First-principles data

crystal, symmetry, case, method, volumetric heat capacity at constant volume [MJ/(m³ K)]
Ti2O(PO4)2, P-1, evaluated at temperature T = 300 K, r2SCAN, 1.76
platinum(IV) sulfate (Pt(SO4)2), C2/m, evaluated at temperature T = 300 K, r2SCAN+rVV10, 2.03
SrCrSi4O10, P4/ncc, evaluated at temperature T = 300 K, r2SCAN+U, 1.98
Sr5O(PO4)3, P63/m, at 300 K, r2SCAN, 2.07